Calculated properties

Within r²SCAN, PbC₄NH₅S₂ (P1̄) is found to have a heat of formation of -0.13 eV atom⁻¹. BaSi₄O₉ (P6̄c2) was studied in r²SCAN, where its energy separation between the two highest valence bands equals 0.11 eV. Within r²SCAN, Ca₄LaO(BO₃)₃ (lanthanum calcium oxoborate) (Cm) is found to have a density of states effective mass for electrons of 1.0 mₑ, an effective density of states for electrons at T = 300 K of 2.7e+19 cm⁻³, an energy difference between the first and second conduction bands of 0.31 eV, a mh* of 2.4 mₑ, a m*_DOS,h of 2.5 mₑ and a hole effective density of states (Nv) at 300 K of 9.9e+19 cm⁻³. Y₂Se₂S (Immm) (absolute temperature 600 K) was studied in r²SCAN+rVV10, where its intragranular κ_lat along the a axis (grain size 100 nm) equals 3.8 W/m-K, its lattice thermal conductivity along the b axis within a single 100 nm grain equals 3.6 W/m-K and its lattice thermal conductivity along the c axis within a single 100 nm grain equals 1.4 W/m-K.